amorphous Zn66In29Si5 oxide by r²SCAN+rVV10 (remark: a learned potential made the glass) -> vibrational entropy at 300 K 2.77 k_B per atom, zero-point energy 60.7 meV/atom
amorphous Co65B25Ta10 by DFT-r2SCAN (remark: a learned potential made the glass) -> vibrational entropy at 300 K 3.02 k_B per atom, zero-point energy 51.0 meV/atom
amorphous B2O3–SrO (46 mol% B2O3, 54 mol% SrO) by r²SCAN+rVV10 (remark: a learned potential made the glass) -> vibrational entropy at 300 K 2.13 k_B per atom, zero-point energy 102 meV/atom
amorphous Ge9Te84S7 (at.%) by r²SCAN+rVV10 (remark: a learned potential made the glass) -> vibrational entropy at 300 K 5.93 k_B per atom, zero-point energy 19.3 meV/atom
amorphous Nb2O5–Ta2O5–TiO2 (33.9 mol% Nb2O5, 23.6 mol% Ta2O5, 42.5 mol% TiO2) by r²SCAN+rVV10 (remark: a learned potential made the glass) -> vibrational entropy at 300 K 2.32 k_B per atom, zero-point energy 72.4 meV/atom
amorphous Zn76Mg24 oxide by r²SCAN+rVV10 (remark: a learned potential made the glass) -> vibrational entropy at 300 K 2.66 k_B per atom, zero-point energy 60.7 meV/atom
amorphous As31Te69 (at.%) by r²SCAN+rVV10 (remark: a learned potential made the glass) -> vibrational entropy at 300 K 5.82 k_B per atom, zero-point energy 19.3 meV/atom
amorphous In63Sn23Si8W6 oxide by r²SCAN+rVV10 (remark: a learned potential made the glass) -> vibrational entropy at 300 K 2.54 k_B per atom, zero-point energy 67.2 meV/atom
amorphous Ni40W30B20P10 by DFT-r2SCAN (remark: a learned potential made the glass) -> vibrational entropy at 300 K 3.24 k_B per atom, zero-point energy 48.4 meV/atom
amorphous Ta2O5–BaO–TiO2–ZrO2 (35.1 mol% Ta2O5, 25.7 mol% BaO, 23 mol% TiO2, 16.2 mol% ZrO2) by r²SCAN+rVV10 (remark: a learned potential made the glass) -> vibrational entropy at 300 K 2.55 k_B per atom, zero-point energy 68.4 meV/atom
amorphous In10Si13As6S71 (at.%) by r²SCAN+rVV10 (remark: a learned potential made the glass) -> vibrational entropy at 300 K 3.70 k_B per atom, zero-point energy 45.0 meV/atom
amorphous TiO2–Ta2O5 (93.6 mol% TiO2, 6.4 mol% Ta2O5) by r²SCAN+rVV10 (remark: a learned potential made the glass) -> vibrational entropy at 300 K 2.09 k_B per atom, zero-point energy 74.5 meV/atom
amorphous Sn63Ga22Zn15 oxide by r²SCAN+rVV10 (remark: a learned potential made the glass) -> vibrational entropy at 300 K 2.39 k_B per atom, zero-point energy 68.1 meV/atom
amorphous Hf52Sr19Si18Zr11 oxide by r²SCAN+rVV10 (remark: a learned potential made the glass) -> vibrational entropy at 300 K 2.44 k_B per atom, zero-point energy 71.4 meV/atom
amorphous As17Te83 (at.%) by r²SCAN+rVV10 (remark: a learned potential made the glass) -> vibrational entropy at 300 K 6.05 k_B per atom, zero-point energy 17.7 meV/atom
amorphous Fe61Ti9B7P23 (at.%) by DFT-r2SCAN (remark: a learned potential made the glass) -> vibrational entropy at 300 K 3.22 k_B per atom, zero-point energy 44.5 meV/atom
amorphous C12H5N28Si55 (ρ = 2.424 g/cm³) by r²SCAN+rVV10 (remark: a learned potential made the glass) -> vibrational entropy at 300 K 1.52 k_B per atom, zero-point energy 99.6 meV/atom
amorphous Zr59Ta34Ni7 (at.%) by DFT-r2SCAN (remark: a learned potential made the glass) -> vibrational entropy at 300 K 4.86 k_B per atom, zero-point energy 23.6 meV/atom
amorphous Al0.43Mg0.23Si0.18B0.16O0.63N0.56 by r²SCAN+rVV10 (remark: a learned potential made the glass) -> vibrational entropy at 300 K 1.53 k_B per atom, zero-point energy 99.1 meV/atom
amorphous La2O3–SiO2–ZrO2 (41.8 mol% La2O3, 42.6 mol% SiO2, 15.6 mol% ZrO2) by r²SCAN+rVV10 (remark: a learned potential made the glass) -> vibrational entropy at 300 K 2.61 k_B per atom, zero-point energy 69.1 meV/atom
amorphous Ge18Te32Se50 (at.%) by r²SCAN+rVV10 (remark: a learned potential made the glass) -> vibrational entropy at 300 K 5.30 k_B per atom, zero-point energy 24.1 meV/atom
amorphous Fe70B17Si13 by DFT-r2SCAN (remark: a learned potential made the glass) -> vibrational entropy at 300 K 2.96 k_B per atom, zero-point energy 49.7 meV/atom
amorphous Se70Sb30 by r²SCAN+rVV10 -> vibrational entropy at 300 K 5.41 k_B per atom, zero-point energy 22.2 meV/atom
amorphous ZnO–Ga2O3 (68.4 mol% ZnO, 31.6 mol% Ga2O3) by r²SCAN+rVV10 (remark: a learned potential made the glass) -> vibrational entropy at 300 K 2.61 k_B per atom, zero-point energy 64.6 meV/atom
amorphous Al2O3–SiO2–BaO–SrO (55 mol% Al2O3, 24.8 mol% SiO2, 12.4 mol% BaO, 7.8 mol% SrO) by r²SCAN+rVV10 (remark: a learned potential made the glass) -> vibrational entropy at 300 K 1.85 k_B per atom, zero-point energy 88.9 meV/atom
amorphous HfO2–Lu2O3 (90.1 mol% HfO2, 9.9 mol% Lu2O3) by r²SCAN+rVV10 (remark: a learned potential made the glass) -> vibrational entropy at 300 K 2.51 k_B per atom, zero-point energy 65.8 meV/atom
amorphous Hf0.53La0.38Zr0.09O0.98N0.55 by r²SCAN+rVV10 (remark: a learned potential made the glass) -> vibrational entropy at 300 K 2.77 k_B per atom, zero-point energy 60.4 meV/atom
amorphous Al0.67La0.33O0.78N0.48 by r²SCAN+rVV10 (remark: a learned potential made the glass) -> vibrational entropy at 300 K 2.10 k_B per atom, zero-point energy 77.8 meV/atom
amorphous Fe73Co15B12 (at.%) by DFT-r2SCAN (remark: a learned potential made the glass; some cells are partly ordered) -> vibrational entropy at 300 K 3.14 k_B per atom, zero-point energy 45.0 meV/atom
amorphous Ge24As12Te64 (at.%) by r²SCAN+rVV10 (remark: a learned potential made the glass) -> vibrational entropy at 300 K 5.62 k_B per atom, zero-point energy 20.7 meV/atom
amorphous In19Ge38Se43 (at.%) by r²SCAN+rVV10 (remark: a learned potential made the glass) -> vibrational entropy at 300 K 4.93 k_B per atom, zero-point energy 25.2 meV/atom
amorphous SnO2–ZnO–MgO–Ga2O3 (33.5 mol% SnO2, 32.4 mol% ZnO, 25.9 mol% MgO, 8.1 mol% Ga2O3) by r²SCAN+rVV10 (remark: a learned potential made the glass) -> vibrational entropy at 300 K 2.39 k_B per atom, zero-point energy 66.7 meV/atom